Sn$_6$CaBa$_2$ in P$\bar{3}$m1, no. 164; r2SCAN; abs. cross section per particle volume (small sphere in water, 400–700 nm) 13 μm²/μm³; abs. cross section per particle volume (small sphere in water, 700–1350 nm) 4.8 μm²/μm³